| formula | symmetry | theory | result |
|---|---|---|---|
| LaIn2Bi2 | Cmcm | r2SCAN+rVV10 | cell volume (Z = 4) 590.6 Å³ |
| MnAl2Te4 | I-42m | r2SCAN+rVV10 | unit cell volume 437.4 Å³; number of atoms in the cell 14; volume per atom 31.24 Å³ |
| Ta2WB6 | R-3m | PBEsol | volume of the unit cell (hexagonal axes, Z = 3) 240.8 Å³ |
| CaIr2SiPb | I4mm | N12 | unit cell volume 193.8 Å³; number of atoms in the cell 10; volume per atom 19.38 Å³ |
| hexagonal La2O3 | P-3m1 | LDA | volume of the unit cell 79.06 Å³; number of atoms in the cell 5 |
| Sc5GeTe4 | C2/m | r²SCAN | conventional cell volume 494.0 Å³; number of atoms in the cell 20 |
| Sn3ZnO4 | Fmm2 | LDA | volume of the conventional unit cell (32 atoms) 524.7 Å³ |
| CaMgScAg3 | I4/mmm | r2SCAN+D3(BJ)-ATM | unit-cell volume (24 atoms) 497.0 Å³; volume per atom 20.71 Å³ |